At the DFT-r2SCAN level, Y2NiPd3Ge4 (space group P-4m2) shows an elastic constant (C11) of 157 GPa, an elastic constant (C12) of 89.1 GPa, an elastic constant (C13) of 123 GPa, an elastic constant (C33) of 153 GPa, an elastic constant (C44) of 35.0 GPa and an elastic constant (C66) of 32.4 GPa.
At the DFT-r2SCAN level, cubic Fe1 Ru2 Ta1 (space group No. 225) shows an elastic constant (C11) of 410 GPa, an elastic constant (C12) of 176 GPa and an elastic constant (C44) of 125 GPa.
At the r²SCAN+U level, NiMn2Fe3(PO4)6 (space group P1) shows an elastic constant (C24) of 16.0 GPa, an elastic constant (C25) of 3.7 GPa, an elastic constant (C26) of 20.8 GPa, an elastic constant (C34) of 6.0 GPa, an elastic constant (C35) of -14.0 GPa and an elastic constant (C36) of 12.6 GPa.
According to DFT-r2SCAN, triclinic Bi7 O24 Ti6 Y1 (space group No. 1) has an elastic constant (C45) of -0.6 GPa, an elastic constant (C46) of -0.1 GPa and an elastic constant (C56) of 3.6 GPa.
At the DFT-r2SCAN level, orthorhombic Hf2 Sb1 Zr1 (space group No. 63) shows an elastic constant (C55) of 94.7 GPa and an elastic constant (C66) of 19.5 GPa.
At the r²SCAN+rVV10 level, C6H6N4 (space group P21/c) shows an elastic constant (C11) of 34.7 GPa, an elastic constant (C12) of 14.5 GPa, an elastic constant (C13) of 25.2 GPa, an elastic constant (C22) of 28.7 GPa, an elastic constant (C23) of 17.9 GPa and an elastic constant (C33) of 25.2 GPa.
At the DFT-r2SCAN level, FeCo4Ga3 (space group P4/mmm) shows an elastic constant (C11) of 264 GPa, an elastic constant (C12) of 152 GPa, an elastic constant (C13) of 138 GPa, an elastic constant (C33) of 293 GPa, an elastic constant (C44) of 124 GPa and an elastic constant (C66) of 141 GPa.
At the DFT-r2SCAN level, triclinic Li4 O5 W1 (space group No. 2) shows an elastic constant (C45) of 25.4 GPa, an elastic constant (C46) of 10.9 GPa and an elastic constant (C56) of 1.5 GPa.